Compound & Symmetry & System & Theory & Variation of the optical absorption onset with polarisation (SOC included) [eV] & Absorption coefficient α at λ = 589 nm (SOC included) [per μm] & ion-clamped dielectric constant (independent-particle approximation, SOC included) & Abbe number including spin–orbit coupling \\
\hline
Hg$_{6}$PF$_{9}$Te$_{4}$ & R3, no. 146 & gap: HSE06, wavelength: 589, thickness: 500 & r2SCAN with spin-orbit coupling, by independent particles and with the shift to HSE06's gap & 0.00 & 0.00 & 3.99 & 10.8 \\